First-principles data

ordered LiTa0.75Nb0.25O3 (space group #146)
functional: DFT-r2SCAN
average self-force constant of Li: 49 N/m
average self-force constant of Ta: 525 N/m
average self-force constant of Nb: 491 N/m
average self-force constant of O: 227 N/m

Hf2W2C3 (space group #12), lattice parameters set to Hf2Ta2C3 values
functional: DFT-r2SCAN
N(E) within ~0.2 eV of E_F: 0.385 states/eV per atom

ScNbSi (space group #139)
functional: DFT-r2SCAN
nearest-neighbour Nb–Nb distance: 2.73 Å
first-neighbor distance r(Nb–Si): 2.75 Å
first-neighbor distance r(Sc–Si): 2.81 Å

Cs2SnP2Se6 (space group #14)
functional: HSE06, corrected for spin-orbit coupling
calculated minimum direct band gap: 2.81 eV
experiment: band gap = 2.06 eV (monoclinic)

ordered Mg0.5Hg0.5S (space group #115)
functional: r2SCAN+rVV10
calculated minimum direct band gap: 0.94 eV

Heusler Cu2MnIn
functional: DFT-r2SCAN
pressure coefficient of the highest-frequency mode: 3.8 cm-1/GPa
Gruneisen parameter of the highest phonon mode: 2.17
lowest Grüneisen parameter among modes from 50 cm-1 upward: 2.0
modulus of volume elasticity: 112 GPa

LaMg2H7 (space group #92), T/K = 300
functional: DFT-r2SCAN
median mean free path of heat-carrying phonons: 51 nm
median group velocity of heat-carrying phonons: 3.2 km s⁻¹
median heat-carrier lifetime: 15 ps

K2NaH2F (space group #63)
functional: DFT-PBEsol
E_f: -1.02 eV per atom

Y6FeNi (space group P21/m)
functional: DFT-r2SCAN
net spin moment: 0.00 μ_B/atom

V2MoO8(201) surface (space group #12), outermost layer a half-occupied layer of MoO, subsurface O, from the bulk band edges
functional: DFT-r2SCAN
surface ionization energy: 6.95 eV

Li6US6 (space group #166)
functional: DFT-r2SCAN
⟨V_Bader⟩(Li): 3.8 Å³
⟨V_Bader⟩(U): 17.3 Å³
⟨V_Bader⟩(S): 37.3 Å³

TiF4 (space group #139)
functional: r2SCAN+rVV10
E(VB) − E(VB−1): 0.00 eV

CaLaAgTe2Se (space group Cmcm), at 300 K
functional: r2SCAN+rVV10
intragranular κ_lat along the a axis (grain size 100 nm): 1.0 W/m·K
b-axis lattice thermal conductivity of a single 100 nm grain: 0.53 W/m·K
κ_L ∥ c (within one 100 nm grain): 0.65 W/m·K

KGdTe4 (space group #125)
functional: r2SCAN+rVV10
net spin moment: 0.00 μ_B/atom

Ti5O2(001) surface (space group #15), d_slab = 10.7 Å
functional: DFT (LDA)
remark: doubtful: it includes the strain energy of another functional's geometry
surface energy γ: 2.38 J/m²

NbZr5N5 (space group #12)
functional: MS-B86bl
N(E) within ~0.4 eV of E_F: 0.421 states/eV per atom